r²SCAN run on (110) SnSe surface (#198) finished: E_surf = 0.21 J/m²
r²SCAN+rVV10 run on VTe3 (Cmcm) finished: second-order elastic constant C44 = 11.9 GPa, second-order elastic constant C55 = 45.3 GPa, second-order elastic constant C66 = 20.0 GPa